First-principles data

* Ni$_2$SrGe (Pmmn): r2SCAN crystal density 6.05 g/cm³, formation energy ΔE$_{cp}$ relative to the most competing phases -3 meV per atom, cohesive energy per atom 4.16 eV/atom, Fermi-level density of states 0.36 per eV per atom